Simulation summary

crystal & functional & magnon velocity vm calculated by the linear-response method [km s⁻¹] \\
\hline
α-Sr2CrO4 & r²SCAN linear response & 22.5 \\